compound  symmetry  observed  theory  remark  formation energy per atom [eV atom⁻¹]
zinc silicate-V  Imma, #74  Zn2SiO4 (willemite, R-3): formation enthalpy = -1644 kJ/mol (298 K)  r2SCAN meta-GGA  -  -2.18
wurtzite-stannite Cu2CdGeS4  Pmn21  -  r2SCAN+rVV10  -  -0.52
cubic Ca₂VO₄  Fd3̄m, #227  -  GGA-PBEsol  -  -2.72
Cs2Cu3IrF12  R-3m  -  r2SCAN meta-GGA  -  -2.14
tetragonal U₂Pd₂Sn  P4/mbm, #127  -  r2SCAN meta-GGA  -  -0.51
tetragonal Ag₄ZnSn  P4/mmm, #123  -  r2SCAN meta-GGA  -  0.04
tetragonal La₄Mg₅  I4/mmm, #139  -  r2SCAN meta-GGA  -  -0.04
Mg3Mn3Se4Te2  P3m1  -  GGA-PBEsol  not the ground state  -0.57
tetragonal CeMg₄Rh₂  P4₂/mnm, #136  -  r2SCAN meta-GGA  -  -0.48
trigonal CaLa₂As₃  P3̄m1, #164  -  r2SCAN+rVV10  -  -1.54
RuV2O7  Pnna  -  r2SCAN+rVV10  -  -2.06
orthorhombic Ba₂SrZnS₄  Cmmm, #65  -  r2SCAN meta-GGA  -  -1.79